Calculated properties

NaSbF6 (space group Fm-3m, cubic) by PET-OMat-S (machine-learned potential) -> cell volume (32 atoms) 607.3 Å³, volume per atom 18.98 Å³
NiCoO2 (space group R-3m) by r²SCAN -> cell volume (hexagonal axes, Z = 3) 110.9 Å³
In4AlAsSb4 (space group Cm, monoclinic) by N12 -> cell volume 643.6 Å³, number of atoms in the cell 20
In2GaPSb2 (space group I-4m2, tetragonal) by LDA -> cell volume (Z = 2) 344.0 Å³, volume per atom 28.67 Å³
CsRbAg6TeS3 (space group Cm) by PBEsol -> cell volume (24 atoms) 733.7 Å³
TiPO4 (space group C2/c, monoclinic) by r2SCAN+U -> cell volume 889.2 Å³, number of atoms in the cell 72
C42H24N16O2 (space group P-1) by HSE06+D3(BJ) (remark: doubtful: the cell isn't fully relaxed) -> cell volume 897.6 Å³, number of formula units Z 1
Sr5Co2Fe2O11 (space group Aea2) by r2SCAN+U -> cell volume 1074 Å³, number of atoms in the cell 80
Zr2Ag3Al2 (space group Cmmm, orthorhombic) by r²SCAN -> cell volume (14 atoms) 258.0 Å³
Sc2W (space group I4/mmm, tetragonal) by r²SCAN -> cell volume (Z = 2) 127.1 Å³, volume per atom 21.19 Å³
AgPt2Cu (space group Pmmm, orthorhombic) by PBEsol -> cell volume (4 atoms) 58.23 Å³, volume per atom 14.56 Å³
Sr2RhGe (space group R3m, rhombohedral) by r2SCAN+rVV10 -> cell volume (hexagonal axes, 12 atoms) 389.5 Å³
BaCo2Bi2O8 (space group R-3, rhombohedral) by PBE+U -> cell volume (hexagonal axes, Z = 3) 617.8 Å³
HfWSi4 (space group F222) by PBEsol -> cell volume (24 atoms) 349.6 Å³
HfFeS2 (space group P-31m, trigonal) by PET-OMat-S (machine-learned potential) (remark: not the ground state) -> cell volume 195.2 Å³, number of formula units Z 3
CdPbAs8 (space group P-1, triclinic) by r2SCAN+rVV10 -> cell volume 260.3 Å³, number of formula units Z 1